formula; space group; theory; remark; result
Pb2CGe; Pmn2_1; DFT (PBEsol); -; "conventional cell volume 194.4 Å³; number of atoms in the cell 8; volume per atom 24.30 Å³"
Ca3MgGe6; Pm; HISS; -; conventional cell volume (Z = 1) 264.4 Å³
Ca2TiS2Se2; I4/mmm; r2SCAN meta-GGA; -; conventional cell volume (Z = 2) 326.6 Å³
Sb9Te4; R-3m; optB88-vdW; -; "conventional cell volume (hexagonal axes) 1267 Å³; number of formula units Z 3"
Au3Cu2In; P-6m2; r2SCAN+SOC; -; "conventional cell volume 98.45 Å³; number of atoms in the cell 6; volume per atom 16.41 Å³"
Pd2Tl3; P-3m1; HSE06 hybrid DFT; -; "conventional cell volume 111.0 Å³; number of formula units Z 1"
NaBr; P42/mnm; DFT (PBEsol); -; "conventional cell volume 290.6 Å³; number of atoms in the cell 8"
In2Al4N3Sb3; P3m1; DFT-LDA; -; "conventional cell volume 239.7 Å³; number of atoms in the cell 12"
silicon carbide (SiC); C2/m; r2SCAN meta-GGA; -; "conventional cell volume 173.2 Å³; number of atoms in the cell 16"
ZrTaNi4; F-43m; r2SCAN meta-GGA; -; conventional cell volume (24 atoms) 316.8 Å³
Hf2Ti3Rh; R-3m; r2SCAN meta-GGA; -; "conventional cell volume (hexagonal axes) 322.9 Å³; number of atoms in the cell 18"
niobium metal (Nb); Im-3m; rev-vdW-DF2; -; "conventional cell volume 36.00 Å³; number of atoms in the cell 2; volume per atom 18.00 Å³"
cubic CsPbCl3; Pm-3m; DFT (PBE); -; "conventional cell volume (Z = 1) 188.6 Å³; volume per atom 37.73 Å³"
VMnIrPt; Pmmm; DFT (PBEsol); doubtful; "conventional cell volume 53.00 Å³; number of atoms in the cell 4; volume per atom 13.25 Å³"
YSbSe3; P2_1/m; r2SCAN+rVV10; -; "conventional cell volume 284.5 Å³; number of formula units Z 2"
chromium monosulfide (CrS); C2/c; r2SCAN meta-GGA; -; "conventional cell volume 133.4 Å³; number of formula units Z 4; volume per atom 16.68 Å³"
dihafnium selenide (Hf2Se); P-3m1; r2SCAN+rVV10; -; conventional cell volume (Z = 3) 186.1 Å³
HfSSe; P3m1; PBE+D3(BJ); doubtful; conventional cell volume (Z = 1) 68.60 Å³
Mg6IrCu2; P-3m1; DFT (PBEsol); -; "conventional cell volume 152.3 Å³; number of atoms in the cell 9"
CaAl2SiN4; I-42m; r2SCAN meta-GGA; -; "conventional cell volume 178.2 Å³; number of atoms in the cell 16; volume per atom 11.14 Å³"
TiFePt2; I4/mmm; PET-OMat-S (machine-learned potential); -; conventional cell volume (8 atoms) 115.9 Å³
VRh6Ga; P4/mmm; r2SCAN meta-GGA; -; "conventional cell volume 108.9 Å³; number of atoms in the cell 8"
MnCoNiGa; I-4m2; r2SCAN meta-GGA; -; "conventional cell volume 97.04 Å³; number of atoms in the cell 8"
Fe2CoPd; Cmmm; MS0; -; "conventional cell volume 100.6 Å³; number of formula units Z 2"